With r2SCAN+U, we obtain for KVHSe<sub>2</sub>O<sub>7</sub> [No. 11] (remark: has imaginary modes; without LO-TO splitting) a highest-frequency Γ mode without LO–TO splitting of 1486 cm-1.

Calculations on Ba<sub>4</sub>AlGa<sub>3</sub>O<sub>10</sub> [No. 42] with r2SCAN (remark: without LO-TO splitting) yield a highest-frequency Γ mode without LO–TO splitting of 732 cm-1.

Calculations on BiInS<sub>3</sub> [No. 11] with r2SCAN (remark: without LO-TO splitting) yield a highest-frequency Γ mode without LO–TO splitting of 304 cm-1.

With r2SCAN+U, we obtain for BiMo<sub>2</sub>F<sub>11</sub> [No. 72] (remark: has imaginary modes; without LO-TO splitting) a highest-frequency Γ mode without LO–TO splitting of 654 cm-1.

With r2SCAN, we obtain for InAl<sub>2</sub>NAs<sub>2</sub> [No. 44] ((100) plane strained biaxially by -2.25%) (remark: without LO-TO splitting) a highest-frequency Γ mode without LO–TO splitting of 758 cm-1.

With PET-OMat-S (machine-learned potential), we obtain for ZrHfPt [No. 129] (remark: without LO-TO splitting) a highest-frequency Γ mode without LO–TO splitting of 217 cm-1.

With r2SCAN, we obtain for Ta<sub>5</sub>W [No. 164] (under an applied pressure of 16 GPa) (remark: without LO-TO splitting) a highest-frequency Γ mode without LO–TO splitting of 199 cm-1.

Calculations on Hg<sub>2</sub>Zn<sub>3</sub>S<sub>3</sub>Te<sub>2</sub> [No. 160] with r2SCAN (remark: without LO-TO splitting) yield a highest-frequency Γ mode without LO–TO splitting of 322 cm-1.

With r2SCAN, we obtain for SnSi<sub>2</sub> [No. 119] (remark: without LO-TO splitting) a highest-frequency Γ mode without LO–TO splitting of 444 cm-1.

With PBEsol, we obtain for Zr<sub>5</sub>Ru<sub>3</sub> [No. 123] (-2.25% strain applied along the [110] axis) (remark: without LO-TO splitting) a highest-frequency Γ mode without LO–TO splitting of 247 cm-1.

With PET-OMat-S (machine-learned potential), we obtain for TaCr<sub>2</sub>AlC<sub>2</sub> [No. 194] (remark: without LO-TO splitting) a highest-frequency Γ mode without LO–TO splitting of 624 cm-1.

Calculations on AsO<sub>2</sub> [No. 15] with r2SCAN (remark: without LO-TO splitting) yield a highest-frequency Γ mode without LO–TO splitting of 819 cm-1.

With HSE06, we obtain for Ga2Mn2YC [P4/mmm] (-1% axial strain in the [100] direction) (remark: without LO-TO splitting) a highest-frequency Γ mode without LO–TO splitting of 552 cm-1.

With PBEsol, we obtain for Cs<sub>2</sub>LiTlCl<sub>6</sub> [No. 225] ((001) plane strained biaxially by +0.5%) (remark: without LO-TO splitting) a highest-frequency Γ mode without LO–TO splitting of 260 cm-1.

Calculations on In<sub>2</sub>Br<sub>4</sub>ICl [No. 8] with MACE-MPA-0+D3(BJ) (machine-learned potential) (remark: without LO-TO splitting) yield a highest-frequency Γ mode without LO–TO splitting of 231 cm-1.

Calculations on PbTa<sub>2</sub>O<sub>6</sub> [No. 123] ([001] axis strained by +2.25%, remaining dimensions unchanged) with r2SCAN (remark: without LO-TO splitting) yield a highest-frequency Γ mode without LO–TO splitting of 822 cm-1.

With SevenNet-0 (machine-learned potential), we obtain for Fe<sub>7</sub>Co [No. 166] (remark: without LO-TO splitting) a highest-frequency Γ mode without LO–TO splitting of 225 cm-1.

Calculations on Ni<sub>7</sub>Hg [No. 225] with MACE-MPA-0 (machine-learned potential) (remark: without LO-TO splitting) yield a highest-frequency Γ mode without LO–TO splitting of 277 cm-1.

With r2SCAN+rVV10, we obtain for ordered Mg<sub>0.25</sub>Cd<sub>0.75</sub>Te [No. 38] (remark: without LO-TO splitting) a highest-frequency Γ mode without LO–TO splitting of 255 cm-1.

With r2SCAN, we obtain for Sr2CaPtO6 [P21/c] (remark: without LO-TO splitting) a highest-frequency Γ mode without LO–TO splitting of 708 cm-1.

With PET-OMAD-S (machine-learned potential), we obtain for BaPdCuGa [No. 160] ((0001) plane strained biaxially by -1.5%) (remark: without LO-TO splitting) a highest-frequency Γ mode without LO–TO splitting of 220 cm-1.

Calculations on Sr<sub>2</sub>TaN<sub>3</sub> [No. 15] with r2SCAN (remark: without LO-TO splitting) yield a highest-frequency Γ mode without LO–TO splitting of 955 cm-1.

Calculations on SrLa<sub>2</sub>Sn<sub>2</sub> [No. 127] with MACE-MPA-0 (machine-learned potential) (remark: without LO-TO splitting) yield a highest-frequency Γ mode without LO–TO splitting of 130 cm-1.

Calculations on Na<sub>2</sub>CsNbO<sub>4</sub> [No. 121] ((001) plane strained biaxially by -3%) with r2SCAN (remark: without LO-TO splitting) yield a highest-frequency Γ mode without LO–TO splitting of 820 cm-1.